First-principles data

r2SCAN gives MnCu2Zn in Fm-3m, #225 a total spin moment per formula unit of 4.0 μB.
r2SCAN predicts that Ho2CuGe4O12 in P-1 (remark: 4f moments left out; the magnetic order is undecided) has a magnetic moment per formula unit of 1.00 μB.